| Crystal | Space group | Method | Result |
|---|---|---|---|
| NiMnSe2 | P4/mmm | r²SCAN+rVV10 | unit-cell volume (4 atoms) 71.44 Å³; volume per atom 17.86 Å³ |
| La6Pd7Bi6 | Cm | r2SCAN | unit cell volume 1010 Å³; number of atoms in the cell 38 |
| BaHfSiO5 | C2/c | vdW-DF | volume of the unit cell 474.8 Å³; number of atoms in the cell 32 |
| ZnHgMg2S4 | I-42m | SOGGA | conventional cell volume 353.3 Å³; number of formula units Z 2; volume per atom 22.08 Å³ |
| AgBaAs | P63/mmc | r2SCAN | cell volume 167.0 Å³; number of atoms in the cell 6; volume per atom 27.84 Å³ |
| SnGaAu2Sr | I-4m2 | r2SCAN | cell volume (10 atoms) 235.2 Å³ |
| CrCo3AgSe5 | Pm | r2SCAN | unit cell volume (Z = 2) 427.6 Å³ |
| lithium cobalt(II) phosphate | I-4 | PET-OMat-S (machine-learned potential) | conventional cell volume (Z = 2) 172.6 Å³; volume per atom 12.33 Å³ |
| Ni2BaTeO6 | P-31m | r²SCAN+U | volume of the conventional unit cell 155.4 Å³; number of formula units Z 1 |
| In4Ag2Ni | R-3m | HSE06 | unit cell volume (hexagonal axes) 461.8 Å³; number of atoms in the cell 21; volume per atom 21.99 Å³ |
| CuAgSr2S4 | C2/m | HSE06 | unit cell volume 385.4 Å³; number of atoms in the cell 16 |
| AuScSr2O6 | Fm-3m | PBEsol | unit cell volume (40 atoms) 512.9 Å³ |
| Sc4As3Se | Cmmm | r²SCAN+rVV10 | cell volume (16 atoms) 324.2 Å³ |
| Sn3SSeTe | P3m1 | SevenNet-l3i5 (machine-learned potential) | unit-cell volume (Z = 1) 171.7 Å³ |
| RuGaO4 | P21/c | r2SCAN | unit-cell volume (12 atoms) 124.2 Å³ |
| IrTa | I41/amd | HISS | volume of the conventional unit cell (Z = 4) 125.5 Å³ |
| TiHf2CN | R3m | PBEsol | cell volume (hexagonal axes, Z = 3) 198.6 Å³ |
| Mg3P2 | Pn-3m | MACE-MPA-0+D3(BJ) (machine-learned potential) | cell volume 207.5 Å³; number of atoms in the cell 10 |
| Li5NaH4At2 | C222 | r2SCAN | unit cell volume (24 atoms) 387.5 Å³ |
| V11NiO18 | P1 | HSE06 | volume of the conventional unit cell (Z = 1) 300.3 Å³ |
| δ-Al3Pd2 | - | N12 | volume of the conventional unit cell 78.46 Å³; number of atoms in the cell 5 |
| Pb5NiHo | Cmcm | r2SCAN | conventional cell volume (140 atoms) 3805 Å³ |
| Al2In2CaBaTe8 | P422 | rev-vdW-DF2 | volume of the unit cell (14 atoms) 487.6 Å³; volume per atom 34.83 Å³ |
| Sn2Pb3Se5 | Immm | PBEsol | unit-cell volume 551.2 Å³; number of formula units Z 2 |